BaPtSn₂ in R3̄m by r²SCAN => ΔE_hull 24 meV per atom, cohesive energy per atom 4.36 eV per atom, density of states at the Fermi energy 0.35 per eV per atom, unrenormalized Sommerfeld coefficient γ0 3.32 mJ/(mol K²), density ρ 8.30 g/cm^3, heat of formation with spin-orbit effects included -0.780 eV per atom
Sr2YPtO6 in P21/c by r²SCAN => ΔE_hull 0.0 meV per atom, cohesive energy per atom 5.53 eV per atom, density of states at the Fermi energy 0.46 per eV per atom, unrenormalized Sommerfeld coefficient γ0 10.9 mJ/(mol K²), density ρ 6.69 g/cm^3, heat of formation with spin-orbit effects included -2.506 eV per atom
AgAlAu₂ in Imm2 by r²SCAN => ΔE_hull 58 meV per atom, cohesive energy per atom 3.52 eV per atom, density of states at the Fermi energy 0.22 per eV per atom, unrenormalized Sommerfeld coefficient γ0 2.08 mJ/(mol K²), density ρ 13.14 g/cm^3, heat of formation with spin-orbit effects included -0.209 eV per atom
BaPdSn₄ in Cmcm by r²SCAN => ΔE_hull 86 meV per atom, cohesive energy per atom 3.67 eV per atom, density of states at the Fermi energy 0.47 per eV per atom, unrenormalized Sommerfeld coefficient γ0 6.66 mJ/(mol K²), density ρ 7.40 g/cm^3, heat of formation with spin-orbit effects included -0.474 eV per atom